[r²SCAN] monoclinic Zr3C2N (space group C2/c, no. 15): wavelength at the reflectance minimum = 630 nm, reflectivity at the dip wavelength = 24 %
[r2SCAN+rVV10] trigonal BaAg2C2O6 (space group P-3, no. 147): carbon electric field gradient (Vzz) = 2.93 ×10²¹ V/m², ηQ(C) = 0.00, oxygen electric field gradient (Vzz) = 12.2 ×10²¹ V/m², ηQ(O) = 0.71, O quadrupolar coupling magnitude = 7.57 MHz, highest pure quadrupole resonance frequency of oxygen = 2.10 MHz
[r2SCAN+D3(BJ)] monoclinic Bi5SbS2Te7 (space group Cm, no. 8), 2D sheet, 2 monolayers: cleavage energy Ecl = 0.31 J/m²
[r2SCAN+rVV10] tetragonal K2SeCl4 (space group I4/mmm, no. 139): distance to the convex hull = 35 meV per atom, energy of cohesion = 2.90 eV atom⁻¹, ρ_calc = 2.47 g/cm^3